Within r2SCAN+rVV10, C12H14N2O2S (P2_1) is found to have an energy above hull of 193 meV/atom, a cohesive energy of 4.80 eV/atom and a density of 1.51 g/cm³.

HfSeS (C2/m) was studied in r2SCAN+rVV10, where its energy above hull equals 12 meV/atom, its cohesive energy equals 5.82 eV/atom, its density equals 6.52 g/cm³ and its formation energy with spin-orbit coupling equals -1.661 eV/atom.

Within DFT-r2SCAN, NaH2As3O9 (P-1) is found to have an energy above hull of 0.0 meV/atom, a cohesive energy of 4.01 eV/atom and a density of 3.75 g/cm³.

Within DFT-r2SCAN, Cu3YPb2Ba2O8 (P222_1) is found to have an energy above hull of 1 meV/atom, a cohesive energy of 4.93 eV/atom, a density of 7.46 g/cm³ and a formation energy with spin-orbit coupling of -1.884 eV/atom.

CsAgCaBr4 (P21/m) was studied in r2SCAN+rVV10, where its energy above hull equals 60 meV/atom, its cohesive energy equals 3.40 eV/atom and its density equals 4.27 g/cm³.

SrCm2O4 (Cmcm) was studied in DFT-r2SCAN, where its energy above hull equals 41 meV/atom, its cohesive energy equals 6.27 eV/atom, its density equals 9.48 g/cm³, its net moment equals 0.00 μB per formula unit and its formation energy with spin-orbit coupling equals -3.295 eV/atom.

AlFeCuO4 (C222_1) was studied in r2SCAN+U, where its energy above hull equals 81 meV/atom and its density equals 4.96 g/cm³.

Ce(HPO3)2 (P-3m1) was studied in r2SCAN+rVV10, where its energy above hull equals 120 meV/atom, its cohesive energy equals 5.29 eV/atom and its density equals 3.36 g/cm³.

Sn3FeTe (Pm-3m) was studied in r2SCAN+rVV10, where its energy above hull equals 182 meV/atom, its cohesive energy equals 3.50 eV/atom, its density equals 7.38 g/cm³ and its formation energy with spin-orbit coupling equals 0.073 eV/atom.

Within r2SCAN+rVV10, KRbS (Pnma) is found to have an energy above hull of 0.0 meV/atom, a cohesive energy of 2.88 eV/atom and a density of 2.74 g/cm³.

TaRbCs2Po4 (I-42m) was studied in r2SCAN+rVV10 (remark: One compound that might be among its lowest competing phases, Ta21Po13 (structure by analogy, space group P6mm, with 136 atoms in its primitive cell), went uncalculated, so the energy above the hull may be too low), where its energy above hull equals 23 meV/atom.

ULi6KO6 (R-3m) was studied in r2SCAN+U, where its energy above hull equals 0.0 meV/atom and its density equals 4.49 g/cm³.

InBiTeO6 (P-31c) was studied in DFT-r2SCAN, where its energy above hull equals 22 meV/atom, its cohesive energy equals 4.07 eV/atom, its density equals 7.32 g/cm³ and its formation energy with spin-orbit coupling equals -1.330 eV/atom.

Hg2LiRbBr6 (P1) was studied in r2SCAN+rVV10, where its energy above hull equals 66 meV/atom, its cohesive energy equals 2.30 eV/atom, its density equals 4.94 g/cm³ and its formation energy with spin-orbit coupling equals -1.019 eV/atom.

Be2KB3O7 (C2/c) was studied in DFT-r2SCAN, where its energy above hull equals 8 meV/atom, its cohesive energy equals 6.31 eV/atom and its density equals 2.42 g/cm³.

C20H16Br2CuN8S2 (P-1) was studied in r2SCAN+rVV10, where its energy above hull equals 296 meV/atom, its cohesive energy equals 4.92 eV/atom and its density equals 1.98 g/cm³.

AmMnSr2O6 (Fm-3m) was studied in r2SCAN+U, where its energy above hull equals 64 meV/atom, its density equals 7.07 g/cm³ and its formation energy with spin-orbit coupling equals -2.862 eV/atom.

CuSr2O2Cl2 (I4/mmm) was studied in r2SCAN+U, where its energy above hull equals 0.0 meV/atom and its density equals 4.58 g/cm³.

Ga2HgCl8 (C2/m) was studied in r2SCAN+rVV10, where its energy above hull equals 9 meV/atom, its cohesive energy equals 2.80 eV/atom, its density equals 3.50 g/cm³ and its formation energy with spin-orbit coupling equals -1.224 eV/atom.

Within r2SCAN+rVV10, UYBa2S6 (P2_1/c) is found to have an energy above hull of 0.0 meV/atom, a cohesive energy of 5.56 eV/atom, a density of 4.84 g/cm³ and a formation energy with spin-orbit coupling of -2.244 eV/atom.

Within DFT-r2SCAN, U3ThCs2O12 (R-3m) is found to have an energy above hull of 30 meV/atom, a cohesive energy of 6.47 eV/atom, a density of 6.44 g/cm³ and a formation energy with spin-orbit coupling of -3.298 eV/atom.

Within r2SCAN+rVV10, Mg2AgRb3Cl8 (P-3m1) is found to have an energy above hull of 71 meV/atom, a cohesive energy of 3.42 eV/atom and a density of 2.83 g/cm³.

Within r2SCAN+rVV10, NpAuKSe3 (Cmcm) is found to have an energy above hull of 0.0 meV/atom, a cohesive energy of 4.23 eV/atom, a density of 7.38 g/cm³ and a formation energy with spin-orbit coupling of -1.257 eV/atom.

Within DFT-r2SCAN, Pu3HgTl4O12 (Im-3m) is found to have an energy above hull of 120 meV/atom, a cohesive energy of 4.51 eV/atom, a density of 10.14 g/cm³ and a formation energy with spin-orbit coupling of -1.911 eV/atom.

WLaO4F (C2/m) was studied in DFT-r2SCAN, where its energy above hull equals 39 meV/atom, its cohesive energy equals 6.59 eV/atom, its density equals 5.13 g/cm³ and its formation energy with spin-orbit coupling equals -3.134 eV/atom.

C15H12N2O4 (P-1) was studied in r2SCAN+rVV10, where its energy above hull equals 345 meV/atom, its cohesive energy equals 5.10 eV/atom and its density equals 1.50 g/cm³.

Within r2SCAN+U, UNaBr6 (C2) is found to have an energy above hull of 12 meV/atom and a density of 4.24 g/cm³.

Ba2ScTaS6 (R-3m) was studied in DFT-r2SCAN, where its energy above hull equals 39 meV/atom, its cohesive energy equals 5.33 eV/atom, its density equals 4.68 g/cm³ and its formation energy with spin-orbit coupling equals -1.951 eV/atom.

Within DFT-r2SCAN, Ag2BaF4 (I4_1/a) is found to have an energy above hull of 46 meV/atom, a cohesive energy of 4.02 eV/atom and a density of 5.79 g/cm³.

Within DFT-r2SCAN, NaCuAsO4 (P21/c) is found to have an energy above hull of 0.0 meV/atom, a cohesive energy of 4.15 eV/atom and a density of 4.46 g/cm³.

Within r2SCAN+rVV10, H5IO6 (P2_1/c) is found to have an energy above hull of 35 meV/atom, a cohesive energy of 3.25 eV/atom, a density of 3.54 g/cm³ and a formation energy with spin-orbit coupling of -0.719 eV/atom. When it is measured, the formation enthalpy is -0.67135 eV/atom (from solid iodine and gaseous elements).

C26H16N4O4 (P-1) was studied in r2SCAN+rVV10, where its energy above hull equals 211 meV/atom, its cohesive energy equals 5.51 eV/atom and its density equals 1.62 g/cm³.